formula & symmetry & case & theory & remark & result \\
\hline
Al2Te5 & C2/m, No. 12 & As incorporated on the Te sublattice, 4i site, fractional coordinates 0.41, 0, 0.12, growth regime where this defect forms most readily & r²SCAN+rVV10 with HSE06 band edges & - & defect formation energy ΔHD,q (q = 0, EF = EV) 1.09 eV; defect formation energy ΔHD,q (q = -1, EF = EV) 1.14 eV \\
stannite Cu2CdSnSe4 & I-42m, No. 121 & Cd antisite on the Cu site, at the allowed chemical potentials that minimize its formation energy & r²SCAN with HSE06 band edges & further charges may be stable & defect formation energy ΔHD,q (q = +1, EF = EV) -0.18 eV; defect formation energy ΔHD,q (q = 0, EF = EV) 0.42 eV \\